| crystal | space group | experimental value | method | remark | result |
|---|---|---|---|---|---|
| rubidium manganese bromide Rb3Mn2Br7 | I4/mmm, tetragonal | - | r2SCAN meta-GGA | - | mass density 3.89 g/cm³; formation energy with respect to competing phases 8 meV atom⁻¹; E_coh 3.14 eV atom⁻¹ |
| Cr8Rh | I4/mmm | - | r2SCAN meta-GGA | - | mass density 7.25 g/cm³; formation energy with respect to competing phases 54 meV atom⁻¹; E_coh 3.68 eV atom⁻¹; DOS(EF) 0.64 per eV per atom |
| gallium aluminum phosphide Ga2AlP3 | C222, orthorhombic | - | r2SCAN meta-GGA | - | mass density 3.525 g/cm³; mean nearest-neighbor separation 2.364 Å; a-axis length 5.462 Å; cell length b 16.39 Å; cell parameter along the c axis 5.461 Å; mean distance d_avg of the 4 nearest atoms from the P site 2.365 Å |
| InAlTeO6 | P321, trigonal | - | r2SCAN+rVV10 | - | mass density 6.20 g/cm³; formation energy with respect to competing phases 19 meV atom⁻¹; E_coh 4.92 eV atom⁻¹ |
| a-Si0.95Al0.05O0.752N0.815 | - | - | r2SCAN+rVV10 | a learned potential made the glass | ρ 2.750 g/cm³; Young's modulus E 165.608 GPa; average cation coordination number 3.996; mean nearest-neighbour bond distance 1.702 Å; formation energy E_f -1.882 eV atom⁻¹ |
| strontium iridium oxide Sr2Ir2O7 | Fd-3m, cubic | - | r2SCAN meta-GGA | - | mass density 7.86 g/cm³; formation energy with respect to competing phases 70 meV atom⁻¹; E_coh 5.13 eV atom⁻¹; DOS(EF) 0.55 per eV per atom |
| Ca4PdIn intermetallic | C2/c, monoclinic | - | r2SCAN meta-GGA | elastically unstable | mass density 3.46 g/cm³ |
| mercury arsenide HgAs2 | I4122, tetragonal | - | r2SCAN meta-GGA | - | mass density 7.47 g/cm³; E_coh 2.03 eV atom⁻¹; DOS(EF) 0.11 per eV per atom |
| praseodymium bismuth telluride Pr5Bi4Te | I4/m, tetragonal | - | r2SCAN meta-GGA | - | mass density 7.95 g/cm³; formation energy with respect to competing phases -1 meV atom⁻¹; DOS(EF) 0.25 per eV per atom |
| a-Al0.76Y0.14Hf0.1O0.711N0.559 | - | - | r2SCAN+rVV10 | a learned potential made the glass | ρ 4.303 g/cm³; Young's modulus E 165.134 GPa; average cation coordination number 4.579; mean nearest-neighbour bond distance 1.972 Å; formation energy E_f -2.468 eV atom⁻¹ |
| Ag2SiS3 | P21/c, monoclinic | density 4.3988 g/cm³ (monoclinic, calculated from X-ray cell) | r2SCAN meta-GGA | - | mass density 4.38 g/cm³; formation energy with respect to competing phases 3 meV atom⁻¹; E_coh 3.68 eV atom⁻¹ |
| amorphous Sb35Ge7Se58 | - | - | r2SCAN+rVV10 | a learned potential made the glass | ρ 5.040 g/cm³; Young's modulus E 18.105 GPa; ⟨CN⟩ 2.587; mean nearest-neighbour bond distance 2.603 Å; formation energy E_f -0.178 eV atom⁻¹ |
| strontium fluoride Sr2F5 | R3m, rhombohedral | - | r2SCAN meta-GGA | - | mass density 4.49 g/cm³; formation energy with respect to competing phases 56 meV atom⁻¹; E_coh 4.73 eV atom⁻¹ |
| ordered GeSe0.5Te0.5 | Cm, monoclinic | - | r2SCAN+rVV10 | - | mass density 5.605 g/cm³; mean nearest-neighbor separation 2.597 Å; a-axis length 11.42 Å; cell length b 3.998 Å; cell parameter along the c axis 4.568 Å; β (conventional cell) 91.88 ° |
| BiGeS4 | C2/c, monoclinic | - | r2SCAN+rVV10 | - | mass density 4.79 g/cm³; formation energy with respect to competing phases 69 meV atom⁻¹; E_coh 3.47 eV atom⁻¹ |
| CuTi2N3 | R-3m | - | r2SCAN meta-GGA | - | mass density 5.16 g/cm³; E_coh 5.86 eV atom⁻¹ |